r2SCAN with spin-orbit coupling gives orthorhombic CaMn2N2 [Immm, orthorhombic] (spins: c) an E_inv (r2SCAN, negative for inverted bands) of 0.57 eV.